compound & space group & functional & remark & piezoelectric charge coefficient d15 [pC/N] & piezoelectric charge coefficient d24 [pC/N] & piezoelectric charge coefficient d31 [pC/N] & piezoelectric charge coefficient d32 [pC/N] & piezoelectric charge coefficient d33 [pC/N] \\
\hline
BaSrMgP$_2$ & Cmc2$_1$ & r2SCAN+rVV10 and r2SCAN & signs depend on the cell's orientation & 1.3 & 11.4 & -0.1 & 11.6 & -15.9 \\